Calculated properties

[HSE06 + SOC] β-LiRhO2, mobile electrons: Seebeck coefficient at 900 K (doping 1e+18 per cm³) = -791 μV/K, Seebeck coefficient at 900 K (doping 1e+19 per cm³) = -592 μV/K, Seebeck coefficient at 900 K (doping 1e+20 per cm³) = -395 μV/K, Seebeck coefficient at 900 K (doping 1e+21 per cm³) = -203 μV/K
[r²SCAN + SOC] WSeS (#164), mobile electrons (remark: The undoped crystal's own electrons and holes change the coefficient by 10 μV/K or more up to 10¹⁸ per cm³ at 900 K, and the second set's often at heavier doping and lower temperature too. Those values hang on the gap, and on giving electrons and holes the same relaxation time. r2SCAN usually makes a gap too narrow. HSE06 gives these bands a gap of 1.33 eV): Seebeck coefficient at 900 K (doping 1e+18 per cm³) = -570 μV/K, Seebeck coefficient at 900 K (doping 1e+19 per cm³) = -530 μV/K, Seebeck coefficient at 900 K (doping 1e+20 per cm³) = -337 μV/K, Seebeck coefficient at 900 K (doping 1e+21 per cm³) = -158 μV/K
[HSE06 + SOC] β-HgCrO4, free holes: Seebeck coefficient at 900 K (doping 1e+18 per cm³) = 776 μV/K, Seebeck coefficient at 900 K (doping 1e+19 per cm³) = 578 μV/K, Seebeck coefficient at 900 K (doping 1e+20 per cm³) = 382 μV/K, Seebeck coefficient at 900 K (doping 1e+21 per cm³) = 202 μV/K
[HSE06 + SOC] BiInSeS2 (#11), free holes: Seebeck coefficient at 900 K (doping 1e+18 per cm³) = 770 μV/K, Seebeck coefficient at 900 K (doping 1e+19 per cm³) = 583 μV/K, Seebeck coefficient at 900 K (doping 1e+20 per cm³) = 385 μV/K, Seebeck coefficient at 900 K (doping 1e+21 per cm³) = 188 μV/K
[HSE06 + SOC] AgVTeO6 (P-31c), electrons: Seebeck coefficient at 900 K (doping 1e+18 per cm³) = -544 μV/K, Seebeck coefficient at 900 K (doping 1e+19 per cm³) = -478 μV/K, Seebeck coefficient at 900 K (doping 1e+20 per cm³) = -284 μV/K, Seebeck coefficient at 900 K (doping 1e+21 per cm³) = -103 μV/K
[HSE06 + SOC] Bi3TaO7 (#20), mobile electrons: Seebeck coefficient at 900 K (doping 1e+18 per cm³) = -749 μV/K, Seebeck coefficient at 900 K (doping 1e+19 per cm³) = -551 μV/K, Seebeck coefficient at 900 K (doping 1e+20 per cm³) = -352 μV/K, Seebeck coefficient at 900 K (doping 1e+21 per cm³) = -154 μV/K
[HSE06 + SOC] ZnBeS2 (#31), free holes: Seebeck coefficient at 900 K (doping 1e+18 per cm³) = 667 μV/K, Seebeck coefficient at 900 K (doping 1e+19 per cm³) = 469 μV/K, Seebeck coefficient at 900 K (doping 1e+20 per cm³) = 274 μV/K, Seebeck coefficient at 900 K (doping 1e+21 per cm³) = 122 μV/K
[r²SCAN + SOC] Ga2Se5 (C2/m), electrons: Seebeck coefficient at 900 K (doping 1e+18 per cm³) = -593 μV/K, Seebeck coefficient at 900 K (doping 1e+19 per cm³) = -397 μV/K, Seebeck coefficient at 900 K (doping 1e+20 per cm³) = -215 μV/K, Seebeck coefficient at 900 K (doping 1e+21 per cm³) = -78 μV/K
[r²SCAN + SOC] Bi4O4Se3 (Amm2), holes (remark: The undoped crystal's own electrons and holes change the coefficient by 10 μV/K or more up to 10¹⁹ per cm³ at 600 K and up to 10¹⁹ at 900 K, and the second set's often at heavier doping and lower temperature too. Those values hang on the gap, and on giving electrons and holes the same relaxation time. r2SCAN usually makes a gap too narrow. HSE06 gives these bands a gap of 0.71 eV): Seebeck coefficient at 900 K (doping 1e+18 per cm³) = 100 μV/K, Seebeck coefficient at 900 K (doping 1e+19 per cm³) = 190 μV/K, Seebeck coefficient at 900 K (doping 1e+20 per cm³) = 211 μV/K, Seebeck coefficient at 900 K (doping 1e+21 per cm³) = 47 μV/K
[HSE06 + SOC] BaSrGa4O8 (#44), mobile electrons: Seebeck coefficient at 900 K (doping 1e+18 per cm³) = -510 μV/K, Seebeck coefficient at 900 K (doping 1e+19 per cm³) = -314 μV/K, Seebeck coefficient at 900 K (doping 1e+20 per cm³) = -137 μV/K
[HSE06 + SOC] Cd2Si2As3P (#5), free holes: Seebeck coefficient at 900 K (doping 1e+18 per cm³) = 655 μV/K, Seebeck coefficient at 900 K (doping 1e+19 per cm³) = 460 μV/K, Seebeck coefficient at 900 K (doping 1e+20 per cm³) = 280 μV/K, Seebeck coefficient at 900 K (doping 1e+21 per cm³) = 139 μV/K
[HSE06 + SOC] Al7BN8 (#8), free holes: Seebeck coefficient at 900 K (doping 1e+18 per cm³) = 777 μV/K, Seebeck coefficient at 900 K (doping 1e+19 per cm³) = 579 μV/K, Seebeck coefficient at 900 K (doping 1e+20 per cm³) = 384 μV/K, Seebeck coefficient at 900 K (doping 1e+21 per cm³) = 210 μV/K
[r²SCAN + SOC] Pd3Bi2S2 (#199), free holes (remark: The undoped crystal's own electrons and holes change the coefficient by 10 μV/K or more up to 10²¹ per cm³ at 300 K, up to 10²¹ at 600 K and up to 10²¹ at 900 K, and the second set's often at heavier doping and lower temperature too. Those values, of which some even have their sign reversed, hang on the overlap, and on giving electrons and holes the same relaxation time. r2SCAN can close a real gap): Seebeck coefficient at 900 K (doping 1e+18 per cm³) = -5 μV/K, Seebeck coefficient at 900 K (doping 1e+19 per cm³) = -5 μV/K, Seebeck coefficient at 900 K (doping 1e+20 per cm³) = -4 μV/K, Seebeck coefficient at 900 K (doping 1e+21 per cm³) = -2 μV/K
[HSE06 + SOC] BaAl4Sb2O12 (I4/m), holes: Seebeck coefficient at 900 K (doping 1e+18 per cm³) = 716 μV/K, Seebeck coefficient at 900 K (doping 1e+19 per cm³) = 518 μV/K, Seebeck coefficient at 900 K (doping 1e+20 per cm³) = 321 μV/K, Seebeck coefficient at 900 K (doping 1e+21 per cm³) = 134 μV/K
[HSE06 + SOC] ZnMoN2 (#194), mobile electrons: Seebeck coefficient at 900 K (doping 1e+18 per cm³) = -616 μV/K, Seebeck coefficient at 900 K (doping 1e+19 per cm³) = -513 μV/K, Seebeck coefficient at 900 K (doping 1e+20 per cm³) = -318 μV/K, Seebeck coefficient at 900 K (doping 1e+21 per cm³) = -146 μV/K
[r²SCAN + SOC] 1:2 ordered perovskite Ba3CaNb2O9, mobile electrons: Seebeck coefficient at 900 K (doping 1e+18 per cm³) = -772 μV/K, Seebeck coefficient at 900 K (doping 1e+19 per cm³) = -574 μV/K, Seebeck coefficient at 900 K (doping 1e+20 per cm³) = -376 μV/K, Seebeck coefficient at 900 K (doping 1e+21 per cm³) = -184 μV/K
[r²SCAN + SOC] cubic HfP2O7 (#205), free holes (remark: The holes are so heavy that they may hop rather than move in bands, which the calculation assumes): Seebeck coefficient at 900 K (doping 1e+18 per cm³) = 864 μV/K, Seebeck coefficient at 900 K (doping 1e+19 per cm³) = 665 μV/K, Seebeck coefficient at 900 K (doping 1e+20 per cm³) = 467 μV/K, Seebeck coefficient at 900 K (doping 1e+21 per cm³) = 270 μV/K
[r²SCAN + SOC] Ag2CdSnS4 (Pmn21), electrons (remark: The undoped crystal's own electrons and holes change the coefficient by 10 μV/K or more up to 10¹⁸ per cm³ at 900 K, and the second set's often at heavier doping and lower temperature too. Those values hang on the gap, and on giving electrons and holes the same relaxation time. r2SCAN usually makes a gap too narrow. HSE06 gives these bands a gap of 1.41 eV): Seebeck coefficient at 900 K (doping 1e+18 per cm³) = -372 μV/K, Seebeck coefficient at 900 K (doping 1e+19 per cm³) = -215 μV/K, Seebeck coefficient at 900 K (doping 1e+20 per cm³) = -81 μV/K
[HSE06 + SOC] AgHg2AlS4 (#121), mobile electrons: Seebeck coefficient at 900 K (doping 1e+18 per cm³) = -414 μV/K, Seebeck coefficient at 900 K (doping 1e+19 per cm³) = -224 μV/K, Seebeck coefficient at 900 K (doping 1e+20 per cm³) = -81 μV/K
[r²SCAN + SOC] Lu2Hf2O7 (#12), free holes: Seebeck coefficient at 900 K (doping 1e+18 per cm³) = 823 μV/K, Seebeck coefficient at 900 K (doping 1e+19 per cm³) = 624 μV/K, Seebeck coefficient at 900 K (doping 1e+20 per cm³) = 427 μV/K, Seebeck coefficient at 900 K (doping 1e+21 per cm³) = 234 μV/K
[r²SCAN + SOC] ThNF (#166), free holes: Seebeck coefficient at 900 K (doping 1e+18 per cm³) = 738 μV/K, Seebeck coefficient at 900 K (doping 1e+19 per cm³) = 540 μV/K, Seebeck coefficient at 900 K (doping 1e+20 per cm³) = 341 μV/K, Seebeck coefficient at 900 K (doping 1e+21 per cm³) = 146 μV/K
[r²SCAN + SOC] AgGaSnTe4 (I-4), holes (remark: The undoped crystal's own electrons and holes change the coefficient by 10 μV/K or more up to 10¹⁹ per cm³ at 900 K, and the second set's often at heavier doping and lower temperature too. Those values hang on the gap, and on giving electrons and holes the same relaxation time. r2SCAN usually makes a gap too narrow. HSE06 gives these bands a gap of 0.96 eV): Seebeck coefficient at 900 K (doping 1e+18 per cm³) = 184 μV/K, Seebeck coefficient at 900 K (doping 1e+19 per cm³) = 395 μV/K, Seebeck coefficient at 900 K (doping 1e+20 per cm³) = 242 μV/K, Seebeck coefficient at 900 K (doping 1e+21 per cm³) = 111 μV/K
[HSE06 + SOC] MgZn2O3 (#71), free holes: Seebeck coefficient at 900 K (doping 1e+18 per cm³) = 853 μV/K, Seebeck coefficient at 900 K (doping 1e+19 per cm³) = 655 μV/K, Seebeck coefficient at 900 K (doping 1e+20 per cm³) = 458 μV/K, Seebeck coefficient at 900 K (doping 1e+21 per cm³) = 265 μV/K
[r²SCAN + SOC] BaGa2Te4 (#66), free holes (remark: The undoped crystal's own electrons and holes change the coefficient by 10 μV/K or more up to 10¹⁸ per cm³ at 600 K and up to 10¹⁹ at 900 K, and the second set's often at heavier doping and lower temperature too. Those values, of which some even have their sign reversed, hang on the gap, and on giving electrons and holes the same relaxation time. r2SCAN usually makes a gap too narrow. HSE06 gives these bands a gap of 0.95 eV): Seebeck coefficient at 900 K (doping 1e+18 per cm³) = -49 μV/K, Seebeck coefficient at 900 K (doping 1e+19 per cm³) = 423 μV/K, Seebeck coefficient at 900 K (doping 1e+20 per cm³) = 283 μV/K, Seebeck coefficient at 900 K (doping 1e+21 per cm³) = 106 μV/K